| Crystal | Symmetry | Case | Theory | Remark | Result | measured |
|---|---|---|---|---|---|---|
| trigonal CsKNaSb | P-3m1, no. 164 | - | HSE | - | density 3.119 g/cm³; mean distance to the nearest neighbour 3.532 Å; lattice constant a 5.698 Å; mean distance from the Sb site to its 3 nearest neighbours 3.292 Å | - |
| rock-salt zinc oxide | - | mobile electrons | r²SCAN+SOC | - | Seebeck coefficient at 300 K (doping 1e+18 per cm³) -299 μV/K; Seebeck coefficient at 300 K (doping 1e+19 per cm³) -125 μV/K; Seebeck coefficient at 300 K (doping 1e+20 per cm³) -32 μV/K | - |
| BaNd2CoS5 | I4/mcm | (001) surface, ending in half a plane of S over Nd2S, from the bulk band edges | HSE | 4f levels left out | surface ionization energy 6.6 eV | - |
| triclinic Ga$_{11}$O$_{15}$N | P1, no. 1 | - | r²SCAN | - | mean Bader charge (Ga) 1.96 e; mean Bader charge (O) -1.33 e; mean Bader charge (N) -1.65 e | - |
| triclinic Sr$_{2}$Fe$_{2}$(PO$_{4}$)$_{3}$F$_{2}$ | P-1, no. 2 | - | HSE | - | theoretical band gap 0.7 eV | - |
| Ti(0001)–4H-structured SiC(10−10) interface | - | - | r²SCAN+rVV10 | this method failed its lab check | work of separation 4.34 J/m²; work of adhesion (at most twice the metal's surface energy) 4.34 J/m²; contact angle 37 degrees | - |
| Zn2SiSe4 | I-4 | - | HSE | - | volume 24 Å³ per atom | - |
| wurtzite zinc sulfide | P6$_{3}$mc, no. 186 | ε$_{biax}$ = -3% in the (11-20) plane | HSE | - | theoretical smallest direct gap 3.512 eV | unstrained ZnS (2H, P63mc): band gap 3.91 eV (2 K, gap at Gamma) |
| orthorhombic IrCu$_{5}$Ga$_{2}$ | Pbam, no. 55 | - | r²SCAN | - | nearest neighbours (Cu–Cu) 2.52 Å; nearest neighbours (Cu–Ga) 2.55 Å; nearest neighbours (Ir–Ga) 2.56 Å | - |
| hexagonal YAuIn | P-62m, no. 189 | - | r²SCAN | - | percent change of axes for 1 percent of volume (a) 0.28; percent change of axes for 1 percent of volume (c) 0.45 | - |
| orthorhombic Cd$_{3}$ZnO$_{4}$ | Pmn2$_{1}$, no. 31 | mobile electrons | r²SCAN+SOC | The undoped crystal's own electrons and holes change the coefficient by 10 μV/K or more up to 10¹⁸ per cm³ at 600 K and up to 10¹⁹ at 900 K, and the second set's often at heavier doping and lower temperature too. Those values hang on the gap, and on giving electrons and holes the same relaxation time. r2SCAN usually makes a gap too narrow. HSE06 gives these bands a gap of 1.29 eV | Seebeck coefficient at 300 K (doping 1e+18 per cm³) -184 μV/K; Seebeck coefficient at 300 K (doping 1e+19 per cm³) -66 μV/K; Seebeck coefficient at 300 K (doping 1e+20 per cm³) -25 μV/K | - |
| trigonal lanthanum oxyselenide | P-3m1, no. 164 | Se monovacancy | DD-RSH-CAM | - | transition level above valence band (+2/+1) 2.18 eV; transition level below conduction band (+2/+1) 1.75 eV; transition level above valence band (+1/0) 3.21 eV; transition level below conduction band (+1/0) 0.72 eV | - |
| Ta4CN3 | R3m | (01-15) surface | r²SCAN | - | surface energy 2.3 J/m² | - |
| hexagonal La$_{3}$Cu$_{2}$In$_{3}$(10-11) slab | P-62m, no. 189 | - | r²SCAN | - | surface energy 0.9 J/m² | - |
| tetragonal Ca$_{2}$MgNi$_{3}$Ge$_{4}$ | P-4m2, no. 115 | - | r²SCAN | - | mean Bader basin volume (Ca) 13.4 Å³; mean Bader basin volume (Mg) 6.0 Å³; mean Bader basin volume (Ni) 16.6 Å³; mean Bader basin volume (Ge) 22.5 Å³ | - |
| monoclinic Pb$_{2}$MgCdSn$_{2}$Se$_{6}$ | C2, no. 5 | (010)-plane biaxial strain: -1.5%, cell clamped out of plane | HSE | - | theoretical band gap 0.5 eV | - |
| triclinic Ge$_{7}$Si$_{9}$ | P1, no. 1 | mobile electrons | HSE06+SOC | - | Seebeck coefficient at 600 K (doping 1e+18 per cm³) -597 μV/K; Seebeck coefficient at 600 K (doping 1e+19 per cm³) -399 μV/K; Seebeck coefficient at 600 K (doping 1e+20 per cm³) -208 μV/K; Seebeck coefficient at 600 K (doping 1e+21 per cm³) -73 μV/K | - |
| cubic La$_{3}$CePt$_{16}$In$_{4}$ | P-43m, no. 215 | - | HSE | - | density of states within about 0.4 eV of the Fermi level 0.469 states/eV per atom | - |
| orthorhombic Ag$_{2}$SiTe$_{3}$(010) slab | Imm2, no. 44 | 19.4 Å thick layer | SCAN | doubtful: it includes the strain energy of another functional's geometry | surface energy 0.2 J/m² | - |
| Cd2GeAs4 | Pnma | - | r²SCAN | - | mean on site force constant (Cd) 72 N/m; mean on site force constant (Ge) 181 N/m; mean on site force constant (As) 145 N/m | - |
| ZrTi4Ir5 | P4/mmm | - | r²SCAN | - | reflectance (450 nm) 54 %; reflectance (550 nm) 57 %; reflectance (633 nm) 54 %; reflectance (650 nm) 53 % | - |
| triclinic AgBi$_{2}$F$_{12}$ | P-1, no. 2 | - | HSE | - | electronic permittivity 2.65; refractive index 1.63; birefringence 0.078; reflectance below the gap 0.057; electronic polarisability 18.1 Å³ per formula unit | - |
| As4O5Cl2 | P21/c | - | r²SCAN+rVV10 | - | formation energy -1.2 eV per atom | - |
| orthorhombic CaAg$_{3}$Ga$_{2}$ | Cmmm, no. 65 | ε$_{biax}$ = +1% in the (001) plane | HSE | - | lowest optical phonon at the zone centre (negative if imaginary) 50.14 cm⁻¹ | - |
| monoclinic Ca$_{2}$Pt$_{2}$Si | C2/c, no. 15 | - | r²SCAN | - | elastic constant (C46) 7.6 GPa | - |
| trigonal Zr$_{3}$S$_{2}$Se$_{4}$ | P-3m1, no. 164 | (0001)-plane biaxial strain: +2%, cell clamped out of plane | HISS | - | theoretical band gap 1.6 eV | - |
| tetragonal LaCr$_{4}$Al$_{8}$ | I4/mmm, no. 139 | - | r²SCAN | - | highest phonon frequency 383 cm-1; mean phonon frequency 227 cm-1; Debye temperature of the mean phonon frequency 436 K; widest phonon gap 0 cm-1; zero point energy 42.3 meV/atom; isochoric specific heat at 298 K 0.518 J/(g K) | - |
| monoclinic In$_{4}$Sn | C2/m, no. 12 | - | r²SCAN | - | nearest neighbours (In–In) 3.15 Å; nearest neighbours (In–Sn) 3.16 Å | - |
| trigonal Cu$_{2}$ScGaO$_{4}$ | P-3m1, no. 164 | mobile electrons | HSE06+SOC | - | Seebeck coefficient at 600 K (doping 1e+18 per cm³) -495 μV/K; Seebeck coefficient at 600 K (doping 1e+19 per cm³) -300 μV/K; Seebeck coefficient at 600 K (doping 1e+20 per cm³) -126 μV/K | - |
| monoclinic Sn$_{3}$S$_{4}$ | C2/m, no. 12 | mobile electrons | r²SCAN+SOC | The undoped crystal's own electrons and holes change the coefficient by 10 μV/K or more up to 10¹⁸ per cm³ at 600 K and up to 10¹⁹ at 900 K, and the second set's often at heavier doping and lower temperature too. Those values hang on the gap, and on giving electrons and holes the same relaxation time. r2SCAN usually makes a gap too narrow. HSE06 gives these bands a gap of 0.73 eV | highest power factor over relaxation time (with a coefficient of at least 100 microvolt per K, 300 K) 3.5 ×10¹⁰ W/(m K² s); highest power factor over relaxation time (with a coefficient of at least 100 microvolt per K, 600 K) 39 ×10¹⁰ W/(m K² s) | - |
| monoclinic Ba$_{3}$Si$_{2}$P$_{4}$ | C2/c, no. 15 | - | HSE | - | theoretical band gap 1.1 eV | - |
| rhombohedral TlLaTeS | R-3m, no. 166 | - | r²SCAN+rVV10 | - | formation energy -1.6 eV per atom | - |